Q: What does r²SCAN give for NiPo (No. 194)?
A: The Eliashberg coupling constant λ is 0.44, the share of the total EPC constant due to the three lowest-frequency phonon branches is 32 %, the superconducting Tc is 0.40 K, the superconducting Tc from anisotropic theory is 0.45 K, the critical temperature Tc estimated with McMillan's equation is 0.46 K and the Tc (Allen-Dynes) is 0.47 K.